Simulation summary

At the r2SCAN+rVV10 level, Ba4SiP4 (P-43n) shows a convex hull distance ΔE$_{hull}$ of 0.0 meV per atom, an E$_{coh}$ per atom of 4.31 eV/atom and a ρ of 4.22 g/cm^3. At the DFT-r2SCAN level, MoWZn$_{2}$N$_{4}$ (P$\bar{6}$m2) shows a convex hull distance ΔE$_{hull}$ of 51 meV per atom, an E$_{coh}$ per atom of 4.88 eV/atom, a ρ of 9.88 g/cm^3 and a DFT+SOC formation energy of -0.405 eV/atom. According to r2SCAN+rVV10, SnGa$_{2}$HgCl$_{8}$ (R$\bar{3}$m) has a convex hull distance ΔE$_{hull}$ of 50 meV per atom, an E$_{coh}$ per atom of 2.92 eV/atom, a ρ of 3.63 g/cm^3 and a DFT+SOC formation energy of -1.179 eV/atom. At the DFT-r2SCAN level, Bi$_{2}$Ca$_{2}$O$_{5}$ (P$\bar{1}$) shows a convex hull distance ΔE$_{hull}$ of 7 meV per atom, an E$_{coh}$ per atom of 4.71 eV/atom, a ρ of 6.43 g/cm^3 and a DFT+SOC formation energy of -2.083 eV/atom. Measurements on Bi2Ca2O5 (P-1) find a density of 6.468 g/cm³ (from XRD lattice parameters). According to DFT-r2SCAN, BaGaF5 (P21) has a convex hull distance ΔE$_{hull}$ of 13 meV per atom, an E$_{coh}$ per atom of 4.84 eV/atom and a ρ of 5.10 g/cm^3. According to DFT-r2SCAN, SrPdP6 (C2/m) has a convex hull distance ΔE$_{hull}$ of 120 meV per atom, an E$_{coh}$ per atom of 3.74 eV/atom and a ρ of 3.64 g/cm^3. At the r2SCAN+rVV10 level, Cm$_{2}$PoS$_{2}$ (P$\bar{3}$m1) shows a convex hull distance ΔE$_{hull}$ of 0.0 meV per atom, an E$_{coh}$ per atom of 5.32 eV/atom, a ρ of 8.99 g/cm^3, a total magnetic moment of 0.00 μB per formula unit and a DFT+SOC formation energy of -1.878 eV/atom. According to DFT-r2SCAN, YBi2O4At (P4/mmm) has a convex hull distance ΔE$_{hull}$ of 0.0 meV per atom, a ρ of 8.56 g/cm^3 and a DFT+SOC formation energy of -1.911 eV/atom.